According to PBEsol, hexagonal LiICl₂ in #194 has a unit cell volume (8 atoms) of 211.5 Å³.